DFT results

| Crystal | Method | Remark | n at 633 nm |
|---|---|---|---|
| a-In0.85Si0.08Mg0.07Ox | r2SCAN with HSE06's shift | a learned potential made the glass | 2.053 |
| amorphous zinc gallium indium oxide (Ga/(Zn+Ga+In) = 0.22, In/(Zn+Ga+In) = 0.17) | r2SCAN with HSE06's shift | a learned potential made the glass | 2.048 |
| amorphous Zn80Si20 oxide | r2SCAN with HSE06's shift | a learned potential made the glass | 1.880 |
| a-In-Ga-O (cation ratio In:Ga = 95:5) | r2SCAN with HSE06's shift | a learned potential made the glass | 2.148 |
| a-Sn0.64Ga0.27Zn0.09O1.78 | r2SCAN with HSE06's shift | a learned potential made the glass | 2.035 |
| amorphous gallium indium zinc oxide (In/(Ga+In+Zn) = 0.25, Zn/(Ga+In+Zn) = 0.07) | r2SCAN with HSE06's shift | a learned potential made the glass | 1.945 |
| a-ZnMgOx (Zn:Mg = 73:27) | r2SCAN with HSE06's shift | a learned potential made the glass | 1.956 |
| a-ZnMgOx (Zn:Mg = 70:30) | r2SCAN with HSE06's shift | a learned potential made the glass | 1.953 |
| a-Sn0.76Ga0.24Ox | r2SCAN with HSE06's shift | a learned potential made the glass | 2.040 |
| a-SiNH (atomic ratio Si:N:H = 65:25:10, mass density 2.243 g cm⁻³) | r2SCAN with HSE06's shift | a learned potential made the glass; this method failed a lab check: refractive index | 3.262 |